Calculated properties

Within LDA, BTeS in P-1 is found to have a unit-cell volume of 142.4 Å³ and a number of atoms in the cell of 6.